Computed values

Crystal; Space group; System; Theory; Result
orthorhombic FrZnCmSe3; Cmcm, orthorhombic; -; r²SCAN+rVV10; "energy above hull 0.0 meV/atom; density 6.84 g/cm³; net moment 0.00 μB per formula unit; formation energy with spin-orbit coupling -1.557 eV/atom"
tetragonal WNiCu2; P4/nmm, tetragonal; -; r2SCAN; "density 12.43 g/cm³; energy above competing phases 164 meV/atom; cohesive energy 4.96 eV/atom; states at Fermi level 0.61 per eV per atom"
triclinic Y3CuO6; P-1, triclinic; lutetium incorporated on the yttrium sublattice (Lu_Y) (6-fold site), 1-in-9 replacement; PBEsol; "lattice constant a 3.541 Å; lattice constant b 5.356 Å; lattice constant c 6.798 Å; mean distance from the doped site to its 6 nearest neighbours 2.221 Å; change in volume per atom -0.373 %"
Mg3Pd4Al2; P-3m1; -; PBEsol; volume 15 Å³/atom